Computed values

ScZr₂S₄ in P2/m, #10
functional: r²SCAN
unit cell volume: 138.1 Å³
number of atoms in the cell: 7

Cu2ZnGeTe2S2 in P1
functional: r2SCAN+rVV10
conventional cell volume (8 atoms): 177.8 Å³

Li₄TiCO₆ in C2, #5
functional: PBEsol
unit cell volume (24 atoms): 237.2 Å³
volume per atom: 9.883 Å³

rocksalt gallium phosphide
functional: PBE
unit cell volume (Z = 4): 139.9 Å³
volume per atom: 17.48 Å³

calcium thioaluminate in I4̄, #82
functional: r²SCAN
unit cell volume (14 atoms): 324.1 Å³

Ga5SbAs4 in I-4m2
functional: GFN1-xTB (tight binding)
volume of the unit cell: 501.1 Å³
number of formula units Z: 2
volume per atom: 25.06 Å³

BaPb₂I₆ in P6̄2m, #189
functional: vdW-DF-cx
unit cell volume: 334.3 Å³
number of atoms in the cell: 9

LuGeS in P4/nmm
functional: PBEsol
unit-cell volume (6 atoms): 114.3 Å³

AuPdSn in F4̄3m, #216
functional: r²SCAN
volume of the conventional unit cell (Z = 4): 251.0 Å³
volume per atom: 20.91 Å³

Mg₃Cu₃In in R3̄m, #166
functional: LDA
unit cell volume (hexagonal axes): 346.7 Å³
number of atoms in the cell: 21

RbYS2 in R-3m
functional: PBE
unit-cell volume (hexagonal axes): 332.0 Å³
number of formula units Z: 3

antifluorite K2Se in Fm-3m
functional: SCAN
cell volume: 447.1 Å³
number of formula units Z: 4

Po2Se3S in C2/m
functional: r2SCAN+rVV10
volume of the conventional unit cell: 697.7 Å³
number of atoms in the cell: 24

RbKS in Pnma, #62
functional: HSE06
unit-cell volume (Z = 4): 394.4 Å³

ordered Cd₀.₄Hg₀.₆Se in R3m, #160
functional: PET-MAD-S 1.6+D3(BJ) (machine-learned potential)
unit cell volume (hexagonal axes, 30 atoms): 867.4 Å³
volume per atom: 28.91 Å³

Au₈NbO₄(AsO₄)₇ in C2, #5
functional: r²SCAN
unit-cell volume: 1506 Å³
number of atoms in the cell: 96

TiSnO₄ in Pmn2₁, #31
functional: rigid-ion Morse (force field)
cell volume V (Z = 2): 134.5 Å³

V₃GaN in Cmcm, #63
functional: r²SCAN
conventional cell volume (20 atoms): 237.0 Å³
volume per atom: 11.85 Å³

Cs₂WNF₅ in I4mm, #107
functional: r²SCAN
cell volume V: 396.0 Å³
number of formula units Z: 2
volume per atom: 22.00 Å³

Cd₄SSe₂Te in R3m, #160
functional: PBEsol
volume of the conventional unit cell (hexagonal axes, 24 atoms): 687.6 Å³
volume per atom: 28.65 Å³

Ta₄Pt₄Al₃In in P4̄3m, #215
functional: HSE06
unit cell volume: 223.7 Å³
number of formula units Z: 1

Li₈RhO₆ in P6₃cm, #185
functional: MACE-MPA-0 (machine-learned potential)
volume of the unit cell: 292.9 Å³
number of formula units Z: 2

CsCo₂P₂ in I4/mmm, #139
functional: r²SCAN
conventional cell volume (Z = 2): 196.5 Å³

Zr₂Mn₃Ge in Ama2, #40
functional: PBE
unit-cell volume: 361.4 Å³
number of formula units Z: 4